DFT results

Calculations on electrons in the conduction band of Ge₃AsP₂ [C2/m] with r²SCAN+SOC (remark: The undoped crystal's own electrons and holes change the coefficient by 10 μV/K or more up to 10¹⁹ per cm³ at 900 K, and the second set's often at heavier doping and lower temperature too. Those values hang on the gap, and on giving electrons and holes the same relaxation time. r2SCAN usually makes a gap too narrow. HSE06 gives these bands a gap of 1.07 eV) yield a highest power factor over relaxation time (300 K) of 25 ×10¹⁰ W/(m K² s), a highest power factor over relaxation time (600 K) of 68 ×10¹⁰ W/(m K² s) and a highest power factor over relaxation time (900 K) of 110 ×10¹⁰ W/(m K² s). With r²SCAN, we obtain for BeGeAs₂ [I4̄2d] (temperature: 300) a lattice thermal conductivity along c at 300 K by the Boltzmann equation in r2SCAN of 45.24 W/(m K) and a rise in the lattice thermal conductivity in r2SCAN at 300 K with one isotope of each element of 5.9 %.